First-principles data

At the HSE06 + SOC level, In₀.₄₃₇₅Al₀.₅₆₂₅P/AlAs₀.₆₂₅P₀.₃₇₅, (001) orientation, at the in-plane lattice constant of GaAs shows a valence band step from the second layer to the first layer of -0.129 eV, a computed energy gap of the first layer of 2.177 eV and a computed energy gap of the second layer of 1.935 eV.